ZnCd2O3 (No. 44); DFT-r2SCAN; V_zz(Cd) -2.17 ×10²¹ V/m²; electric field gradient asymmetry η at the cadmium nucleus 0.86; V_zz(Zn) 1.79 ×10²¹ V/m²; electric field gradient asymmetry η at the zinc nucleus 0.58; Zn NQCC (absolute value) 5.27 MHz; position of the highest-frequency peak in the zinc NQR spectrum 1.50 MHz
Na2EuZnSb2 (Pmc21); r2SCAN+rVV10; formation enthalpy -0.7 eV/atom